DFT results

Q: What does r2SCAN+rVV10 give for I-42d SiO2(110) on R-3m NaYS2(10-14), fit 2?
A: The shortest distance across is 2.11 Å.

Q: What does r2SCAN+rVV10 give for an orthorhombic Hf$_{3}$AlN(010)/cubic RbBr(100) junction?
A: The shortest distance across is 2.94 Å and the interface dipole is 2.46 eV.

Task: estimate the r2SCAN+rVV10 result for P3121 IrGe4(10-10) on C2221 Y3TaO7(110).
Answer: shortest distance across 1.90 Å and interface dipole 1.44 eV

Q: What does r2SCAN+rVV10 give for a fcc Rh(111)/trigonal SrZn$_{2}$As$_{2}$(0001) junction?
A: The shortest distance across is 2.41 Å and the interface dipole is 1.10 eV.

Q: What does r2SCAN+rVV10 give for I41md NbAs(001) on R32 Ni3S2(10-11)?
A: The shortest distance across is 2.31 Å.

Q: What does r2SCAN+rVV10 give for F-43m BeSe(110) on 6H SiC(10-10)?
A: The shortest distance across is 1.74 Å.

Task: estimate the r2SCAN+rVV10 result for an orthorhombic PtGe$_{2}$(101)/half-Heusler YNiSb(100) junction.
Answer: shortest distance across 2.39 Å and interface dipole 0.90 eV

Q: What does r2SCAN+rVV10 give for a cubic Ca(111)/trigonal CaMg$_{2}$Bi$_{2}$(0001) junction?
A: The shortest distance across is 3.09 Å and the interface dipole is -0.317 eV.

Task: estimate the r2SCAN+rVV10 result for the Al(100) [Fm-3m]/LiCoO2(10-14) [R-3m] interface, fit 2.
Answer: shortest distance across 1.83 Å and interface dipole 0.911 eV

Q: What does r2SCAN+rVV10 give for Fm-3m Pd(100) on R3m Ga3PO7(11-20)?
A: The shortest distance across is 2.12 Å and the interface dipole is -0.481 eV.

Q: What does r2SCAN+rVV10 give for a rhombohedral Ba$_{2}$BiSbO$_{6}$(01$\bar{1}$2)/monoclinic Ga$_{2}$O$_{3}$(100) junction?
A: The shortest distance across is 1.89 Å.

Q: What does r2SCAN+rVV10 give for a fcc Au(110)/tetragonal CdSnP$_{2}$(110) junction?
A: The shortest distance across is 2.34 Å and the interface dipole is 0.215 eV.

Task: estimate the r2SCAN+rVV10 result for a cubic NbC(100)/cubic ZnSe$_{2}$(100) junction.
Answer: shortest distance across 2.79 Å and interface dipole -0.55 eV

Task: estimate the r2SCAN+rVV10 result for a cubic SrHg(100)/cubic CsPbBr$_{3}$(100) junction.
Answer: shortest distance across 3.10 Å and interface dipole -0.943 eV

Q: What does r2SCAN+rVV10 give for a hexagonal Zr$_{3}$Al$_{3}$C$_{5}$(0001)/orthorhombic SrBi$_{2}$Ta$_{2}$O$_{9}$(100) junction?
A: The shortest distance across is 1.76 Å and the interface dipole is -1.91 eV.

Task: estimate the r2SCAN+rVV10 result for a marcasite-type CuSe$_{2}$(010)/monoclinic Ta$_{2}$O$_{5}$(100) junction.
Answer: shortest distance across 2.94 Å and interface dipole -0.56 eV